Simulation summary

With r²SCAN+rVV10, we obtain for Th2N2Te (102) [I4/mmm]/SrTiO3 (100) [Pm-3m] a work of separation of 1.92 J/m², a shortest distance across of 1.88 Å and an interface dipole of -0.937 eV.

Calculations on Rh (111) on top of rock salt-type KBr (001) with r²SCAN+rVV10 (remark: this method failed a lab check: a work of adhesion's change between two substrates) yield a work of separation of 0.59 J/m², a work of adhesion (at most twice the metal's surface energy) of 0.59 J/m² and a contact angle of 141 degrees.